Computed values

PET-OMAD-S (machine-learned potential) gives Ta2V2CN [Pm, no. 6] a volume of the conventional unit cell of 71.64 Å³ and a number of formula units Z of 1.
PBEsol predicts that AgGaSeTe [P3m1, no. 156] has a cell volume (4 atoms) of 87.66 Å³.
r²SCAN gives ZnMo2O4 [Ima2] a cell volume V of 306.6 Å³, a number of atoms in the cell of 28 and a volume per atom of 10.95 Å³.
LDA predicts that CoIr7 [Fm-3m, no. 225] (remark: doubtful) has a cell volume of 433.5 Å³ and a number of atoms in the cell of 32.
MACE-MPA-0 (machine-learned potential) predicts that CrMn5GaGe [Amm2, no. 38] (remark: doubtful: it relaxed to a cell whose proportions differ from the given one's by over 8%) has a unit-cell volume (Z = 2) of 196.9 Å³ and a volume per atom of 12.31 Å³.
optB88-vdW predicts that Mo2RhS2Se4 [P3m1, no. 156] has a unit-cell volume (9 atoms) of 187.4 Å³.
r²SCAN predicts that Ba7Al10 [R-3m] has a volume of the unit cell (hexagonal axes) of 1570 Å³ and a number of formula units Z of 3.
r2SCAN+rVV10 predicts that β-Si3N4 [P63/m, no. 176] has a unit cell volume (Z = 2) of 145.0 Å³.